Simulation summary

NbOI3 (niobium oxytriiodide) (#5) / r2SCAN and r2SCAN+rVV10 / optical permittivity ε_opt 6.50 / ionic dielectric constant 3.01 / refraction index 2.55 / birefringence 0.130 / below-bandgap Fresnel reflectance 0.191 / electronic polarizability 24.2 Å³ per formula unit
PdGdKO3 (#12) / DFT-HSE06 / optical permittivity ε_opt 4.42 / refraction index 2.10 / birefringence 0.347 / below-bandgap Fresnel reflectance 0.126 / electronic polarizability 11.5 Å³ per formula unit